First-principles data

When C18H20Cl6N2O2Pt [P-1, no. 2] is calculated with r2SCAN+rVV10, the C11 is 20.4 GPa, the C12 is 9.1 GPa, the C13 is 8.8 GPa, the C22 is 17.8 GPa, the C23 is 11.5 GPa and the C33 is 38.5 GPa.

When V3Mo2Ru [P4/mmm, no. 123] is calculated with r²SCAN, the average V Bader charge is 0.81 e, the average Mo Bader charge is -0.61 e and the average Ru Bader charge is -1.20 e.

We ran r2SCAN with HSE06 band edges on Fe incorporated on the Sc sublattice (Fe_Sc) in thortveitite-type scandium pyrogermanate (remark: further charges may be stable; The perfect crystal gains by a distortion that a defect or a carrier set off in another calculation, so it is probably unstable at 0 K, and these numbers are for the undistorted form) and found that its PL band width W(300 K) for hole capture by the -1 state is 0.67 eV.

We ran r²SCAN on Zr2CuAl5 [I4/mmm, no. 139] and found that its net magnetic moment μ is 0.00 μB per atom.